First-principles data

ThNiIn [P-62m], (10-10) surface, ending in half a plane of ThNiIn over In by r2SCAN → outward relaxation of surface Ni atoms relative to the slab center -0.46 Å, outward relaxation of surface Th atoms relative to the slab center -0.27 Å, outward relaxation of surface In atoms relative to the slab center 0.16 Å
NiPd2F8 [C2/m, monoclinic] by r2SCAN+U → electric field gradient V_zz at Ni -3.00 ×10²¹ V/m², EFG asymmetry parameter η at the Ni site 0.13, unsigned quadrupole coupling constant (QCC) of Ni 11.7 MHz, highest nuclear quadrupole resonance frequency of nickel 5.88 MHz
Na3AgNp2Te6 [C2/m, monoclinic] by r2SCAN+rVV10 → effective mass of holes in a direction inclined at 2° to [101] 2.3 m₀, effective mass of holes in a direction inclined at 3° to [10−1] 5.5 m₀, effective hole mass parallel to b 5.8 m₀
Nb7Ir6 [R-3m, rhombohedral], (10-11) facet, d_slab = 8.9 Å by PBEsol → surface energy per unit area 2.9 J/m2
Sc6PdCu2 [Immm, orthorhombic] by r2SCAN → Sc 3d projected DOS at the Fermi level (states/eV per Sc atom) 0.90, Pd 4d projected DOS at the Fermi level (states/eV per Pd atom) 0.12, Cu 3d projected DOS at the Fermi level (states/eV per Cu atom) 0.087
3C-SiC [F-43m], Mn on Si's site by r2SCAN with HSE06 band edges → transition level ε(0/−1) measured from the VBM 2.01 eV, transition level ε(0/−1) measured down from the CBM 0.22 eV
Mg8InSn4 [Pm-3m, cubic] by r2SCAN → total DOS at the Fermi energy calculated with SOC 0.27 per eV per atom
TiW2B2 [P4/mbm] by r2SCAN → N(E_F) 0.19 per eV per atom
Ag2Cu5 [I4/mmm, tetragonal], starting from the I4/mmm structure by HSE06 → formation enthalpy 0.0 eV/atom
La3AlVSe7 [P6_3, hexagonal] by r2SCAN+rVV10 → shortest Al–Se distance 2.35 Å, shortest V–Se distance 2.67 Å, shortest La–Se distance 3.00 Å
Ba3InRhO6 [R-3c], electrons by r2SCAN with spin–orbit coupling → Seebeck coefficient α for a doping density of 1e+18/cm³ at 300 K -400 uV/K, Seebeck coefficient α for a doping density of 1e+19/cm³ at 300 K -209 uV/K, Seebeck coefficient α for a doping density of 1e+20/cm³ at 300 K -65 uV/K, Seebeck coefficient α for a doping density of 1e+21/cm³ at 300 K -14 uV/K
Y2Mg3Zn3 [R3m] by r2SCAN → average net Bader charge per Y atom 1.35 e, average net Bader charge per Mg atom 1.08 e, average net Bader charge per Zn atom -1.98 e
Ga2SiS [I-42d, tetragonal], Sn_Ga defect, at the allowed chemical potentials that minimize its formation energy by r2SCAN with HSE06 band edges → formation energy (charge +1, Fermi level at VBM) 0.03 eV, formation energy (charge -1, Fermi level at VBM) 3.11 eV
LaMgCu2 [P63/mmc] by r2SCAN → energy above the convex hull 29 meV/atom, cohesive energy E_c 3.51 eV/atom, crystal density 5.78 g/cm3
BaSrMgWO6 [F-43m, cubic], calculated at 300 K by r2SCAN → C_V/V 2.55 MJ/(m³ K), cubic anharmonic force as a percentage of the harmonic force at classical thermal displacements 14
ZB InP, V_In–O_P pair by HSE06 (remark: O_P–v_In(+2) can rearrange into a lower defect; O_P–v_In can rearrange into a lower defect; the host may rearrange around O_P–v_In(+2); v_In(0) can rearrange into a lower defect; the host may rearrange around v_In(0); v_In can rearrange into a lower defect) → E_bind (> 0 is attractive) for O_P^+1 + V_In^0 + h⁺ → (O_P–V_In)^+2 1.30 eV
SmAgUO5 [P21/c] by r2SCAN → formation enthalpy -2.9 eV/atom
diamond-cubic Si, interstitial Hf diffusion, neutral, unpaired electrons: 2 by RPA+ on HSE06's orbitals (remark: If the spin changes on the way, to 0 unpaired electrons, the barrier in HSE06 could be as low as 2.17 eV; HSE06's own value at that k-point differs by 0.39 eV from that with the cell's usual sampling, so the defect's levels disperse or its state differs; The program warned of gap_may_close) → energy barrier for migration in three dimensions 2.35 eV
Lu2BC2 [I4/mmm, tetragonal] by r2SCAN → formation enthalpy -0.6 eV/atom
NaAlP2Se6, Al_Na^0 defect in a sheet, 40 atoms per supercell by HSE06 → ionization potential 4.3 eV
MoTe2 [P-6m2], Te on Mo's site, site 2h at 1/3 2/3 0.32, in the growth that favours it most by r2SCAN+rVV10 with HSE06 band edges → formation energy (charge +1, Fermi level at VBM) 2.71 eV, formation energy (charge 0, Fermi level at VBM) 3.11 eV, formation energy (charge -1, Fermi level at VBM) 3.77 eV, formation energy (charge -2, Fermi level at VBM) 4.95 eV
C40 TaGe2 [P6_422, hexagonal] by PET-MAD-S 1.6 (machine-learned potential) → min. optical phonon freq. at Γ (imag. as negative) 108.0 1/cm
HoCrB4 [Pbam], (010) surface, ending in 2 B over Ho by r2SCAN → work function 4.3 eV
WRu4Al3 [I4/mmm] by r2SCAN → elastic tensor component C11 440 GPa, elastic tensor component C12 160 GPa, elastic tensor component C13 158 GPa, elastic tensor component C33 435 GPa, elastic tensor component C44 130 GPa, elastic tensor component C66 148 GPa
AlIn2Se2S2 [C2/m, monoclinic] by PBEsol → average volume per atom 22 A^3/atom
NiAsTe [Pmn21] by r2SCAN → As 4s electron count per atom (filled states) 1.8, occupied As 4s band center relative to the Fermi level -11.17 eV, As 4p electron count per atom (filled states) 3.5, occupied As 4p band center relative to the Fermi level -3.76 eV, Ni 3d electron count per atom (filled states) 8.8, occupied Ni 3d band center relative to the Fermi level -2.56 eV
Ta7Fe6 [R-3m] by r2SCAN → mean coefficient of linear thermal expansion at 100 K 3.9 ×10⁻⁶ K⁻¹, mean coefficient of linear thermal expansion at 200 K 5.6 ×10⁻⁶ K⁻¹, mean coefficient of linear thermal expansion at 300 K 6.1 ×10⁻⁶ K⁻¹, mean coefficient of linear thermal expansion at 400 K 6.2 ×10⁻⁶ K⁻¹, mean coefficient of linear thermal expansion at 500 K 6.3 ×10⁻⁶ K⁻¹, mean coefficient of linear thermal expansion at 700 K 6.3 ×10⁻⁶ K⁻¹
trigonal MgI2(0001)/monoclinic TiS3(001) junction by r2SCAN+rVV10 → work of interfacial separation 0.228 J/m2, shortest film–substrate distance 3.66 Å, interface dipole Δ -0.0671 eV
H2TeO4 [P2_1/c, monoclinic] by r2SCAN with spin–orbit coupling → r2SCAN E_g w/ SOC 2.68 eV
AuSn4Te5 [I4/mmm, tetragonal] by r2SCAN+rVV10 → width of the hyperbolic region 0.00 eV, average imaginary part of the interband relative permittivity (800–2500 nm) 42
PbCdF6 [R-3, rhombohedral] by r2SCAN → r2SCAN-calculated ε_inf 2.52
InSbS3 [Pnma, orthorhombic], calculated at 300 K by r2SCAN+rVV10 → cubic anharmonic force as a percentage of the harmonic force at classical thermal displacements 17, percentage contribution of four-phonon processes to the scattering of heat-carrying phonons 10, percentage of κ_lat carried by phonon coherences 17